DFT results

HSE run on tetragonal silver cadmium chloride (Ag2CdCl4) (I-42m) finished: computed band gap = 3.2 eV
r²SCAN+U run on triclinic BaMo(BO3)2 (P-1) finished: computed band gap = 1.6 eV
HSE run on tetragonal cesium rubidium calcium fluoride (CsRb2Ca2F7) (I4/mmm) finished: computed band gap = 8.3 eV
DFT-LDA run on GaN (Fmm2) finished: computed band gap = 0.7 eV; vs expt.: GaN (P63mc): band gap = 3.39 eV (300 K)
HSE run on tetragonal Zr2N2Te (I4/mmm) finished: computed band gap = 0.3 eV
HSE run on monoclinic barium orthothiosilicate (Ba2SiS4) (P2_1/m) finished: computed band gap = 4.1 eV
r²SCAN+rVV10 run on spinel cadmium aluminum oxide finished: computed band gap = 3.4 eV
HSE run on 3R-silver cobaltite finished: computed band gap = 2.7 eV
r²SCAN+rVV10 run on hexagonal indium aluminum selenide (InAlSe3) (P6_1) finished: computed band gap = 2.1 eV
HSE run on YZnF5 (C2/c) finished: computed band gap = 7.7 eV
r²SCAN run on ScPt2Zn3 (P6/mmm), -0.5% biaxial strain in the (0001) plane finished: computed band gap = 0.0 eV
HSE run on triclinic silver gold fluoride (Ag3AuF12) (P-1) finished: computed band gap = 0.9 eV
r²SCAN run on Li7CrN4 (P42/nmc) finished: computed band gap = 0.1 eV
RS-DDH+SOC run on monoclinic C2CdN2Se2 (P2_1/c) finished: computed band gap = 4.4 eV
r²SCANh run on In7Ga24AlN32 (P-43m) finished: computed band gap = 2.2 eV
HSE run on monoclinic LaSiP3 (P2_1/c) finished: computed band gap = 1.3 eV